r2SCAN gives Bi4PdO7 [C2/m, no. 12] a formation energy per atom of -1.08 eV atom⁻¹.
MACE-MPA-0 (machine-learned potential) predicts that Au2CdGeTe4 [Amm2, no. 38] has a formation energy per atom of -0.14 eV atom⁻¹.
r2SCAN+U predicts that a random alloy of Sr2V0.25Rh0.75O4 [I4/mmm, no. 139] has a formation energy per atom of -2.50 eV atom⁻¹.
r2SCAN predicts that CoTcO3 [R3c, no. 161] has a formation energy per atom of -1.46 eV atom⁻¹.
r2SCAN predicts that Sr2PdZn7 [P-4m2] has a formation energy per atom of -0.31 eV atom⁻¹.
PET-OMat-S (machine-learned potential) gives Ag4LiI5 [R-3m] a formation energy per atom of -0.48 eV atom⁻¹.
r2SCAN predicts that Y2AuGa [Amm2, no. 38] has a formation energy per atom of -0.83 eV atom⁻¹.
LDA predicts that CsNa2I3 [P-3m1, no. 164] has a formation energy per atom of -1.85 eV atom⁻¹.
r2SCAN predicts that LaIrSb [P63/mmc] has a formation energy per atom of -0.94 eV atom⁻¹.
r2SCAN gives In4P3Te [Pm-3m, no. 221] a formation energy per atom of -0.08 eV atom⁻¹.
r2SCAN+rVV10 gives Hf3CBi2 [Immm] a formation energy per atom of -0.51 eV atom⁻¹.
r2SCAN predicts that MnAl3Ge [F-43m, no. 216] has a formation energy per atom of -0.05 eV atom⁻¹.
r2SCAN predicts that cubic GaV4Se8 has a formation energy per atom of -0.92 eV atom⁻¹.
r2SCAN+rVV10 gives MgAs2 [P21/c, no. 14] a formation energy per atom of -0.37 eV atom⁻¹.
r2SCAN predicts that AgIn2 [Cmmm, no. 65] has a formation energy per atom of -0.03 eV atom⁻¹.
r2SCAN gives Sc4Pd9Al24 [P-1, no. 2] a formation energy per atom of -0.71 eV atom⁻¹.
r2SCAN+rVV10 predicts that Ti3Mo13 [C2/m, no. 12] has a formation energy per atom of -0.13 eV atom⁻¹.
r2SCAN predicts that ScAl2GeNO [R-3m, no. 166] has a formation energy per atom of -1.46 eV atom⁻¹.
r2SCAN gives Sc2RuCu [P4/mmm] a formation energy per atom of -0.49 eV atom⁻¹.
r2SCAN predicts that Pd5AuIn2 [I4/mmm, no. 139] has a formation energy per atom of -0.48 eV atom⁻¹.
r2SCAN+rVV10 predicts that Ag2HgGeTeSe3 [Cm] has a formation energy per atom of -0.18 eV atom⁻¹.
r2SCAN gives Ta2Mo2C3 [P4/nmm, no. 129] a formation energy per atom of -0.40 eV atom⁻¹.
AM05 gives Pt2AsTe [P-6m2, no. 187] a formation energy per atom of -0.15 eV atom⁻¹.
r2SCAN0 gives monoclinic chromium trichloride a formation energy per atom of -1.64 eV atom⁻¹. Experimentally, CrCl3 (C2/m) has a formation enthalpy of -570.3 kJ/mol (monoclinic, 298 K).
r2SCAN gives NaGaIn2I6 [R-3, no. 148] a formation energy per atom of -0.78 eV atom⁻¹.
r2SCAN gives RuPdPt4 [P4/mmm] a formation energy per atom of -0.03 eV atom⁻¹.
r2SCAN+rVV10 predicts that Na2CaCeTe4 [P2/m] has a formation energy per atom of -1.45 eV atom⁻¹.
r2SCAN+rVV10 predicts that CsHgAsCl6 [P312, no. 149] has a formation energy per atom of -1.15 eV atom⁻¹.
r2SCAN+rVV10 gives calcium orthostannate [Pnma, no. 62] (remark: doubtful: it includes the strain energy of another functional's geometry) a formation energy per atom of -2.69 eV atom⁻¹.
r2SCAN predicts that NaAm2S3 [Immm, no. 71] has a formation energy per atom of -2.03 eV atom⁻¹.
BLYP predicts that LaPt [Cmcm, no. 63] has a formation energy per atom of -1.40 eV atom⁻¹. Experiment gives it a formation enthalpy of -199 kJ/mol (298 K, high temperature calorimetry).
PBEsol gives AgZn2GaS4 [Ama2] a formation energy per atom of -0.62 eV atom⁻¹.